Simulation summary

compound	space group	system	theory	WF [eV]	measured
TaHfB3 (170) surface	Cmcm	-	r²SCAN	4.47	-
titanium monosulfide (10-11) surface	P-6m2	outermost layer S, subsurface Ti	r²SCAN	3.89	-
NiFe2B (031) surface	Pnma	-	r²SCAN	4.84	-
PtCa3Si3 (20-1) surface	C2/m	outermost layer Ca, subsurface Ca and CaSi	r²SCAN	2.37	-
Cu2ZnGaTe4	I-42m	(101) surface, ending in Zn over Te	r²SCAN+rVV10	4.46	-
AuRhMg2 (110) surface	P4/mmm	6.9 Å thick film	MS-B86bl	4.16	-
B-phase vanadium dioxide (60-1) surface	-	-	r²SCAN	4.99	VO2 (P21/c): work function 4.81 eV
In4Te3Se	P2/c	(010) surface, ending in In2TeSe over In2Te2	r²SCAN+rVV10	4.47	-